DFT results

LaCoC2 (Amm2) by r2SCAN -> worst-axis ρ0λ 49.7 ×10⁻¹⁶ Ω m²
Sr2Rh4Sn3Ge (P-4m2) by r2SCAN -> worst-axis ρ0λ 54.1 ×10⁻¹⁶ Ω m²